Simulation summary

| Compound | Theory | Remark | Mean bond length [angstrom] | ΔE_form [eV atom⁻¹] |
|---|---|---|---|---|
| amorphous Si58Sr17B15Al10 oxide | r2SCAN+rVV10 | a learned potential made the glass | 1.871 | -3.012 |